[PET-OMat-S (machine-learned potential)] ZrNbN2 (space group P-6m2): volume of the unit cell = 45.82 Å³, number of atoms in the cell = 4